Calculated properties

* InCrO2 [R-3m]: r²SCAN+U formation enthalpy -1.87 eV atom⁻¹
* NiGaSiH [I4/mmm]: r2SCAN volumetric mass density 5.76 g/cm³, energy above the convex hull of competing phases 302 meV per atom, cohesive energy per atom 3.60 eV atom⁻¹, density of states at the Fermi level 0.26 per eV per atom
* LiMnF4 [P1]: r²SCAN+U formation enthalpy -2.83 eV atom⁻¹
* TaWS2Se2 [Cm]: PBE+D3(BJ) mean interlayer spacing ⟨d⟩ 6.157 Å
* ordered Sc0.5In0.5N [P-4m2], +1% (001) biaxial strain: HSE06 calculated minimum direct energy gap 3.034 eV
* Ti3Ru2Ir [P-3m1]: r2SCAN volumetric mass density 10.26 g/cm³, cohesive energy per atom 6.50 eV atom⁻¹, density of states at the Fermi level 0.518 per eV per atom
* antiperovskite La3InN(111) slab [Pm-3m]: PBE work function 3.15 eV
* KMo2Br7 [Fmm2]: r²SCAN+rVV10 largest atomic magnetic moment 1.77 μB, magnetisation μ0M 0.00 T
* Mn3FeIr6 [P4/mmm], double counting: fixed, kelvin: 600: PBEsol+DMFT at 600 K with a fixed double counting relative DMFT spectral weight of the magnetic ions at the poorer gap edge (taken as 0 for no gap or a gap set by a wide band) 0.0 %
* MoBeB [Pnma]: r2SCAN volumetric mass density 6.80 g/cm³, cohesive energy per atom 5.60 eV atom⁻¹, density of states at the Fermi level 0.32 per eV per atom
* LiTlCl2 [I4/mcm]: r²SCANh net spin moment 0.00 μB/atom
* V5ReN4 [P-6m2]: r2SCAN volumetric mass density 8.52 g/cm³, energy above the convex hull of competing phases 113 meV per atom, cohesive energy per atom 6.06 eV atom⁻¹, density of states at the Fermi level 0.32 per eV per atom